According to r²SCAN, TaNi15Cu4 in P4/mmm has a field gradient Vzz (Ta) of -1.06 ×10²¹ V/m², a field gradient's asymmetry (Ta) of 0.00, a quadrupole coupling size (Ta) of 80.9 MHz and a highest NQR line (Ta) of 17.3 MHz.
At the r²SCAN level, Y2Ru2Al in C2/c shows a field gradient Vzz (Y) of 7.08 ×10²¹ V/m², a field gradient's asymmetry (Y) of 0.91, a field gradient Vzz (Ru) of -8.35 ×10²¹ V/m², a field gradient's asymmetry (Ru) of 0.38, a quadrupole coupling size (Ru) of 92.9 MHz and a highest NQR line (Ru) of 27.1 MHz.
According to r²SCAN, InPO4·H2O in No. 2 has a field gradient Vzz (In) of 5.47 ×10²¹ V/m², a field gradient's asymmetry (In) of 0.23, a quadrupole coupling size (In) of 102 MHz, a highest NQR line (In) of 17.0 MHz, a field gradient Vzz (P) of 1.63 ×10²¹ V/m² and a field gradient's asymmetry (P) of 0.71.
At the r²SCAN level, Zr3NbCu2 in No. 123 shows a field gradient Vzz (Nb) of 6.28 ×10²¹ V/m², a field gradient's asymmetry (Nb) of 0.00, a quadrupole coupling size (Nb) of 48.6 MHz, a highest NQR line (Nb) of 8.10 MHz, a field gradient Vzz (Cu) of -1.75 ×10²¹ V/m² and a field gradient's asymmetry (Cu) of 0.00.
According to r²SCAN, Ba2Ag5Ga3 in No. 115 has a field gradient Vzz (Ba) of -1.99 ×10²¹ V/m², a field gradient's asymmetry (Ba) of 0.04, a quadrupole coupling size (Ba) of 11.4 MHz and a highest NQR line (Ba) of 5.68 MHz.
At the r2SCAN+rVV10 level, Sr5BiP2 in I4/mcm shows a field gradient Vzz (Bi) of -6.07 ×10²¹ V/m², a field gradient's asymmetry (Bi) of 0.00, a quadrupole coupling size (Bi) of 61.9 MHz, a highest NQR line (Bi) of 10.3 MHz, a field gradient Vzz (P) of -1.82 ×10²¹ V/m² and a field gradient's asymmetry (P) of 0.26.
At the r2SCAN+U level, Cu2Mn2O7 in C2/c shows a field gradient Vzz (Cu) of -15.2 ×10²¹ V/m², a field gradient's asymmetry (Cu) of 0.42, a quadrupole coupling size (Cu) of 81.0 MHz, a highest NQR line (Cu) of 41.7 MHz, a field gradient Vzz (Mn) of 2.30 ×10²¹ V/m² and a field gradient's asymmetry (Mn) of 0.48.
According to r²SCAN, LaAu6 in No. 15 has a field gradient Vzz (La) of 6.55 ×10²¹ V/m², a field gradient's asymmetry (La) of 0.17, a quadrupole coupling size (La) of 32.6 MHz and a highest NQR line (La) of 6.97 MHz.
According to r2SCAN+rVV10, Ba2GaBiSb in No. 59 has a field gradient Vzz (Ba) of -0.65 ×10²¹ V/m², a field gradient's asymmetry (Ba) of 0.80, a quadrupole coupling size (Ba) of 3.70 MHz, a highest NQR line (Ba) of 2.04 MHz, a field gradient Vzz (Ga) of 7.93 ×10²¹ V/m² and a field gradient's asymmetry (Ga) of 0.95.
At the r²SCAN level, CaLuNi2Al4 in Amm2 shows a field gradient Vzz (Ca) of -2.67 ×10²¹ V/m², a field gradient's asymmetry (Ca) of 0.73, a quadrupole coupling size (Ca) of 2.64 MHz, a highest NQR line (Ca) of 0.533 MHz, a field gradient Vzz (Lu) of -19.7 ×10²¹ V/m² and a field gradient's asymmetry (Lu) of 0.88.
At the r²SCAN level, Mg2InAl in No. 139 shows a field gradient Vzz (Mg) of 0.02 ×10²¹ V/m², a field gradient Vzz (In) of -1.66 ×10²¹ V/m², a field gradient's asymmetry (In) of 0.00, a quadrupole coupling size (In) of 31.0 MHz, a highest NQR line (In) of 5.16 MHz and a field gradient Vzz (Al) of -0.96 ×10²¹ V/m².
At the r²SCAN level, La2Pd6BSb in No. 166 shows a field gradient Vzz (Sb) of 2.26 ×10²¹ V/m², a field gradient's asymmetry (Sb) of 0.00, a quadrupole coupling size (Sb) of 29.7 MHz and a highest NQR line (Sb) of 8.90 MHz.